When Mn2Ir [Pnma] is calculated with r2SCAN, the resistivity times mean free path along worst axis is 26.7 ×10⁻¹⁶ Ω m².

When HfZrTiNi4As4 [Pm] is calculated with r2SCAN, the resistivity times mean free path along worst axis is 122 ×10⁻¹⁶ Ω m².